Calculated properties

According to DFT (r2SCAN), Cu₃B₂P₂O₉(HPO₄)(OH)₂ (space group Cc) has an atomic volume of 9.6 Å3/atom.